Rb2(N3)I (space group P4/mbm) | r2SCAN+rVV10 and r2SCAN | electron Fröhlich coupling constant 4.39 | polaron binding energy for electrons 89 meV | average longitudinal optical (LO) phonon energy 19 meV
Fe4CoPdNi2 (space group I4mm), (100) surface, 9.0 Å film | r2SCAN | electronic density of states near the Fermi level (within about 0.2 eV) 0.728 states/eV per atom | spin polarisation near the Fermi level -58.89 % | largest local spin magnetic moment μ_spin 3.278 μB
monolayer BiOI on AuIn2(111) | r2SCAN+rVV10 with HSE06 band edges (remark: this method failed a lab check: a barrier's change between two contacts, against spectra) | p-type SBH 2.502 eV
Na2ThAs2 (space group P-3m1) | r2SCAN+rVV10 | in-plane (ab) electron effective mass 0.62 m0 | electron effective mass m_e* along the c direction 1.1 m0